First-principles data

CaLaAgFeO6 (Pc) was studied in r2SCAN+U, where its B/G equals 2.25, its longitudinal sound velocity equals 5.32 km/s, its transverse elastic wave velocity vt equals 2.81 km/s, its Debye velocity equals 3.14 km/s, its Debye temperature equals 400 K and its minimum lattice thermal conductivity κ_min equals 1.1 W/m-K.
Sc4GaAsTe2 (P2/m) was studied in DFT (r2SCAN), where its Re εr at 633 nm wavelength equals 4.4 and its imaginary relative permittivity (2nk) at 633 nm equals 11.
Within DFT (r2SCAN), Rh7Ir (Fm-3m) is found to have an average volume per atom of 14 Å³ per atom.
In2AsPSe6Te2 (P1) was studied in PET-OMat-S (machine-learned potential), where its minimum optical phonon frequency ω_min at the Γ point (imaginary modes negative) equals 31.09 cm-1.
Within DFT (r2SCAN), CaMg6ZnO8 (P4/mmm) (T = 600 K) is found to have a frequency at 50% cumulative lattice thermal conductivity of 71 cm-1 and a frequency at 90% cumulative lattice thermal conductivity of 357 cm-1.
goslarite (ZnSO4·7H2O) was studied in LAK, where its stiffness matrix element C33 equals 36.9 GPa, its stiffness matrix element C44 equals 11.4 GPa and its stiffness matrix element C66 equals 18.9 GPa.
Within r2SCAN+rVV10, the neutral V_{Ni} defect (10-fold site) in Ni8Sn2Sb (Immm) (33 atoms per supercell, pure elements as reference) is found to have an energy of formation of 0.5 eV.
Y3Ni4Zn2 (C2/m) was studied in DFT (r2SCAN), where its bulk resistivity times mean free path along the axis where the product is largest equals 23.4 ×10⁻¹⁶ Ω m².